Calculations on monoclinic F$_5$S$_2$Si (C2/m, monoclinic) with DFT (LDA) yield a unit cell volume of 216.9 Å³, a number of formula units Z of 2 and a volume per atom of 13.56 Å³. Calculations on orthorhombic AsGa$_3$PSb (Imm2, orthorhombic) with PET-OMat-S+D3(BJ) (machine-learned potential) yield a volume of the conventional unit cell (Z = 2) of 286.0 Å³. With DFT-r2SCAN, we obtain for Ag2AlF5 (Immm) a unit-cell volume (16 atoms) of 206.6 Å³. Calculations on IrZn7 (Fm-3m) with DFT-PBEsol yield a conventional cell volume (Z = 4) of 436.5 Å³ and a volume per atom of 13.64 Å³.